First-principles data

According to DFT (r2SCAN), DyCrB$_4$ (Pbam) has an avg. Bader charge (Dy) of 1.66 e, an avg. Bader charge (Cr) of 0.90 e and an avg. Bader charge (B) of -0.64 e.

At the DFT-PBEsol level, YAgOS (R-3m) (on the lattice of YAgOSe) shows a min. optical phonon freq. at Γ (imag. as negative) of 63.92 cm⁻¹.

According to r2SCAN+D3(BJ), a sheet of PbMn2Br6 (C2/m) (1 layer) has a cleaving energy of 0.19 J m-2.

According to DFT (r2SCAN), Y$_2$Pt$_6$B (Fm-3m) has a V/N of 16.4 Å³/atom.

According to DFT (r2SCAN), Ca$_7$Al$_{10}$ (R-3m) has a second-order elastic constant C$_{11}$ of 102 GPa, a second-order elastic constant C$_{12}$ of 20.4 GPa, a second-order elastic constant C$_{13}$ of 22.5 GPa, a second-order elastic constant C$_{33}$ of 78.0 GPa, a second-order elastic constant C$_{44}$ of 21.9 GPa and a second-order elastic constant C$_{14}$ of -0.4 GPa.

According to DFT (r2SCAN), Sc$_4$Ni$_2$AlGe$_4$ (C2/m) has an avg. Bader charge (Sc) of 1.52 e, an avg. Bader charge (Ni) of -0.50 e, an avg. Bader charge (Al) of 0.54 e and an avg. Bader charge (Ge) of -1.41 e.

According to HSE06 with spin–orbit coupling, electrons in the conduction band of Zn$_3$GeF$_8$ (Cm) has a thermopower S with 1e+18 carriers/cm³ at 600 K of -678 μV K⁻¹, a thermopower S with 1e+19 carriers/cm³ at 600 K of -480 μV K⁻¹, a thermopower S with 1e+20 carriers/cm³ at 600 K of -286 μV K⁻¹ and a thermopower S with 1e+21 carriers/cm³ at 600 K of -105 μV K⁻¹.

At the DFT-PBEsol level, pyrite-type palladium diselenide (P = 16 GPa) shows a Hill-averaged shear modulus G$_H$ of 30.64 GPa, a Young's modulus (Voigt–Reuss–Hill average) of 86.92 GPa, a Poisson's ratio from the Hill-averaged bulk and shear moduli of 0.419, a longitudinal wave velocity of the polycrystalline aggregate of 5.069 km s⁻¹, a transverse elastic wave velocity in the polycrystal of 1.897 km s⁻¹ and a θ$_D$ from the mean sound velocity of 248.4 K.

At the DFT (r2SCAN) level, NbWCo$_2$ (C2/m) shows a largest site-resolved magnetic moment of 1.87 μB, a volume magnetization μ$_{0M}$ of 0.00 T, a magnitude of the spin polarisation of the Fermi-level density of states of 0.00 % and an energy of the lowest non-ferromagnetic order relative to the ferromagnetic state of -4 meV per magnetic atom.

According to r2SCAN+U, TlCaCeBr6 (P-31c) has an energy above the convex hull of 25 meV atom⁻¹ and a density ρ of 4.13 g/cc.

At the hybrid DFT (HSE06) level, double perovskite barium holmium niobate (remark: 4f levels left out) shows a calculated band-gap energy of 4.49 eV.

According to DD-RSH-CAM, interstitial H in SrBi2O4 (C2/m) has an ε(+1/-1) − E$_v$ of 4.24 eV and an E$_c$ − ε(+1/-1) of 0.56 eV.

At the r2SCAN with HSE06 band edges level, a substitutional Fe impurity at the Ga site (FeGa) in Sr$_3$Ga$_2$P$_4$ (C2/c) shows an ε(+1/0) − E$_v$ of 0.08 eV, an E$_c$ − ε(+1/0) of 1.69 eV, an ε(0/-1) − E$_v$ of 0.93 eV, an E$_c$ − ε(0/-1) of 0.85 eV, an ε(-1/-2) − E$_v$ of 1.64 eV and an E$_c$ − ε(-1/-2) of 0.14 eV.

At the hybrid DFT (HSE06) level, Rb2Be2Si2O7 (Pnn2) shows a high-frequency relative permittivity of 2.35, an index of refraction (n) of 1.53, an optical anisotropy Δn of 0.020, a R (below E$_g$) of 0.044 and an electronic polarizability of 14.1 Å³ per formula unit.

According to DFT (r2SCAN), TaNb$_3$C$_2$As$_2$ (P3m1) has a principal component of the electric field gradient at the tantalum site of 1.92 ×10²¹ V/m², an asymmetry parameter of the electric field gradient at Ta of 0.00, a magnitude of e²qQ/h at the Ta site of 147 MHz and a highest Ta NQR frequency of 31.6 MHz.

According to r2SCAN with HSE06 band edges, the interface between V$_3$Be and a-HfO$_2$ (remark: a learned potential made the glass; doubtful) has a hole injection barrier of 4.059 eV.